{"compound": "ScInS2", "space_group": "P63/mmc", "method": "DFT-r2SCAN", "conventional cell volume [Å³]": 180.2, "number of formula units Z": 2}
{"compound": "Y3Se4", "space_group": "Cmmm", "method": "DFT-r2SCAN", "volume of the unit cell [Å³]": 377.9, "number of formula units Z": 2}
{"compound": "ZrHfC2", "space_group": "P-6m2", "method": "DFT (LDA)", "cell volume V (4 atoms) [Å³]": 48.66}
{"compound": "LiFeP", "space_group": "P4/nmm", "method": "DFT-r2SCAN", "volume of the unit cell (Z = 2) [Å³]": 83.94, "volume per atom [Å³]": 13.99}
{"compound": "KTaSb2O6", "space_group": "Pc", "method": "DFT-r2SCAN", "unit cell volume [Å³]": 347.2, "number of atoms in the cell": 20}
{"compound": "CaTiFe4P4", "space_group": "P4/mmm", "method": "r2SCAN+rVV10", "conventional cell volume (Z = 1) [Å³]": 128.4}
{"compound": "SrCaAu2Ge2", "space_group": "P-6m2", "method": "DFT-r2SCAN", "unit-cell volume [Å³]": 135.4, "number of formula units Z": 1, "volume per atom [Å³]": 22.57}
{"compound": "IrCuNi2Al4", "space_group": "R-3m", "method": "DFT-HSE06", "unit-cell volume (hexagonal axes, Z = 3) [Å³]": 301.5}